Calculated properties

Within r2SCAN, ZnSr2Si2O7 (space group #113) is found to have a volume of 13.8 Å³/atom.

KZnCO3F (space group #188) (for T = 300 K) was studied in r2SCAN, where its lattice thermal conductivity within one 100 nm grain (a) equals 1.0 W/(m K) and its lattice thermal conductivity within one 100 nm grain (b) equals 1.0 W/(m K).

Neutral Pd on the Sn site in Sn2InPd8 (space group #71) (33-atom supercell, elemental reference states) was studied in GAM (remark: doubtful: it includes the strain energy of another functional's geometry), where its defect formation energy equals 2.30 eV.

Within r2SCAN+rVV10 with HSE06 band edges, a trigonal HfS2 (0001)/hexagonal WSe2 (0001) stack is found to have a valence offset (film less substrate) of -1.81 eV and a conduction offset (film less substrate) of -1.38 eV.

Within r2SCAN+U, CrP2O6 (space group #15) is found to have a mean electron mass of 45.00 m_e.

Within GAM, GaAlCu2O4 (space group #166) is found to have a static permittivity of 10.1.

Within r2SCAN, AlMg2Y (space group #123) is found to have an interband ε2 (0.5 eV) of 59, an interband ε2 (0.75 eV) of 34, an interband ε2 (1 eV) of 25, an interband ε2 (1.25 eV) of 20, an interband ε2 (1.5 eV) of 15 and an interband ε2 (2 eV) of 18.

Within r2SCAN, LiAlS2O8 (space group #12) is found to have an energy of formation of -2.00 eV/atom.

AlPt3Sr2Si4 (space group #115) was studied in r2SCAN, where its electrons per atom (filled shells, Pt 5d) equals 9.0, its band centre from the Fermi level (filled shells, Pt 5d) equals -4.12 eV, its electrons per atom (filled shells, Al 3p) equals 2.2, its band centre from the Fermi level (filled shells, Al 3p) equals -4.28 eV, its electrons per atom (filled shells, Si 3p) equals 3.1 and its band centre from the Fermi level (filled shells, Si 3p) equals -3.56 eV.

Within PBEsol+DMFT, the (010) surface plane of AlGa5Mn6 (space group #65) (5.7 Å slab) is found to have a largest lasting moment of a d shell in the paramagnet of 3.533 μB and a largest instantaneous moment of a d shell of 3.673 μB.

Within r2SCAN+rVV10, GeSeS (space group #25) (for T = 300 K) is found to have a median free path (heat carriers) of 38 nm, a median speed (heat carriers) of 3.6 km/s and a median lifetime (heat carriers) of 11 ps.

Within r2SCAN, AlRh5Hf2B2 (space group #127) is found to have a plasma frequency of 4.00 eV, a rms Fermi velocity of 4.47 ×10⁵ m/s, a resistivity times mean free path of 15.4 ×10⁻¹⁶ Ω m², a lowest plasma frequency of 1.92 eV, a highest plasma frequency of 6.38 eV and a resistivity times mean free path along best axis of 6.56 ×10⁻¹⁶ Ω m².

Within r2SCAN, Hf2MoRu5B2 (space group P4/mbm) is found to have a unscreened plasma energy of free electrons of 2.32 eV, a least unscreened plasma energy over polarisations of 2.08 eV, a lowest plasmon of 22.61 eV, a sunlight absorbed by an opaque piece of 43 %, a daylight through a 10 nm film of 12 % and a width of hyperbolic range of 0.00 eV.

Within HSE06, Rh(NH3)3Cl3 (space group P21/m) is found to have a computed least direct gap of 4.38 eV and a computed band gap with spin-orbit coupling of 4.34 eV.

Within r2SCAN+U, paraelectric hexagonal YMnO3 (space group P63/mmc) is found to have a field gradient Vzz (Y) of 11.5 ×10²¹ V/m², a field gradient's asymmetry (Y) of 0.00, a field gradient Vzz (Mn) of -0.73 ×10²¹ V/m², a field gradient's asymmetry (Mn) of 0.12, a quadrupole coupling size (Mn) of 5.86 MHz and a highest NQR line (Mn) of 1.75 MHz.

Within GFN1-xTB (tight binding), Ga2AlPAs2 (space group Imm2) is found to have a volume of 22.7 Å³/atom.

amorphous hafnium silicon bismuth oxide (Hf0.73Si0.15Bi0.12O1.94) was studied in r2SCAN (remark: a learned potential made the glass), where its static dielectric constant equals 17.687.

LaO (space group Fddd) was studied in r2SCAN+rVV10, where its percent change of axes for 1 percent of volume (a) equals 0.00, its percent change of axes for 1 percent of volume (b) equals 0.68 and its percent change of axes for 1 percent of volume (c) equals 0.33.

Within r2SCAN+rVV10, C9H18CoN3OS2 (space group #2) is found to have a nearest neighbours (H–C) of 1.09 Å, a nearest neighbours (N–O) of 1.19 Å, a nearest neighbours (N–C) of 1.48 Å, a nearest neighbours (N–Co) of 1.74 Å and a nearest neighbours (C–S) of 1.84 Å.

Fe5Co3 (space group Im-3m) was studied in r2SCAN, where its interband ε2 (3 eV) equals 18 and its interband ε2 (5 eV) equals 5.4.

An O substitutional on As complexed with a Se substitutional on As in zinc-blende GaAs (space group #216) was studied in r2SCAN, where its metastable transition level above valence band (+2/+1) equals 0.52 eV.

Within r2SCAN, Ba2NiAs2 (space group Cmce) is found to have a net moment of 0.00 μB/atom.

Within r2SCAN+U+rVV10, HfCoBr6 (space group #163) is found to have a sizes of spin moments (with spin-orbit coupling, Co) of 2.67 μB.

NaTmS2O8 (space group #11) was studied in r2SCAN, where its elastic constant (C44) equals 20.1 GPa, its elastic constant (C55) equals 34.1 GPa, its elastic constant (C66) equals 19.7 GPa, its elastic constant (C15) equals -0.4 GPa, its elastic constant (C25) equals 4.8 GPa and its elastic constant (C35) equals 8.4 GPa.

Within r2SCAN, Ga3InPd4Y2 (space group #115) is found to have an interband ε2 (3 eV) of 8.3 and an interband ε2 (5 eV) of 6.1.

Within HSE06, a random alloy of LaSb0.244P0.756 (space group Fm-3m) is found to have a computed band gap of 0.00 eV.

Sc4Sb3S (space group #65) was studied in PBEsol, where its energy of formation equals -1.19 eV/atom.

Within r2SCAN+U, Sr5BiNi2O10 (space group I4/mmm) is found to have a magnetisation of 0.047 T and a spin polarisation at Fermi level of 93 %.

olivine-type Mn2SiSe4 was studied in r2SCAN, where its rms displacement along one axis at 298 K (Mn) equals 0.122 Å, its rms displacement along one axis at 298 K (Si) equals 0.094 Å and its rms displacement along one axis at 298 K (Se) equals 0.100 Å.

Within r2SCAN, Ga2Ir2NiFeTi2 (space group #115) is found to have a bulk modulus of 199 GPa.

Within r2SCAN, Ti2UNa2S6 (space group #12) is found to have a net moment of 0.36 μB/atom.

the a-Al0.8Si0.2O0.64N0.64/InGaAs2 heterojunction was studied in dielectric-dependent PBE0 (remark: a learned potential made the glass; this method failed its lab check), where its computed insulator gap equals 5.115 eV.